DFT results

Task: estimate the LDA against the same mixture relaxed again result for stannite Cu₂HgGeTe₄ (compare: mixture).
Answer: LDA energy relative to the mixture of competing phases 8 meV atom⁻¹